Simulation summary

| Formula | Space group | Method | Result |
|---|---|---|---|
| rhombohedral CNNaO | R3m | r2SCAN | volume of the unit cell (hexagonal axes) 167.2 Å³; number of formula units Z 3 |
| orthorhombic As₅Ga₆InP₂ | Imm2 | r2SCAN | volume of the unit cell (Z = 2) 639.0 Å³ |
| ZnO | I4/m | HSE06 | volume of the unit cell (Z = 8) 228.8 Å³ |
| hexagonal BLiPd₂Pt | P-62m | r2SCAN | volume of the unit cell (Z = 3) 204.5 Å³; volume per atom 13.63 Å³ |
| KInSiTe4 | I222 | r2SCAN | volume of the unit cell 537.7 Å³; number of atoms in the cell 14 |
| rhombohedral F₆HgSn | R-3 | r2SCAN | volume of the unit cell (hexagonal axes, 24 atoms) 364.8 Å³; volume per atom 15.20 Å³ |
| tetragonal CdPt | P4/nmm | optB88-vdW | volume of the unit cell 71.68 Å³; number of atoms in the cell 4 |
| orthorhombic Ag₂FeS₄Sn | Fmm2 | r2SCAN | volume of the unit cell (Z = 4) 730.8 Å³ |
| orthorhombic AlO₂SbSe₂ | Cmmm | PET-OMat-S (machine-learned potential) | volume of the unit cell 210.4 Å³; number of atoms in the cell 12; volume per atom 17.54 Å³ |
| tetragonal Al₂BaLa₉N₈ | P4mm | r2SCAN | volume of the unit cell 417.4 Å³; number of atoms in the cell 20 |
| hexagonal MoN₂Ti | P-6m2 | PBEsol | volume of the unit cell 38.00 Å³; number of atoms in the cell 4 |
| ScMo2Co3Ge3 | Imm2 | r²SCAN+rVV10 | volume of the unit cell 266.9 Å³; number of formula units Z 2 |
| tetragonal Al₂S₄Zn | I-4 | SevenNet-l3i5 (machine-learned potential) | volume of the unit cell 298.8 Å³; number of atoms in the cell 14 |
| tetragonal Ga₂KPb₂Rb | P4mm | r2SCAN | volume of the unit cell 198.1 Å³; number of formula units Z 1 |
| SrAl2GeO6 | Cmcm | r2SCAN | volume of the unit cell 490.0 Å³; number of atoms in the cell 40; volume per atom 12.25 Å³ |
| monoclinic MnO₅RhSe | P2₁/c | HSE06+D3 | volume of the unit cell 359.4 Å³; number of formula units Z 4; volume per atom 11.23 Å³ |